Compound	Symmetry	Theory	Result
Al4NPAs2	P-42m	mBEEF	cell volume per atom 18.3 Å³ per atom
HfFeGe2	P4/nmm	r²SCAN	E_form -0.41 eV per atom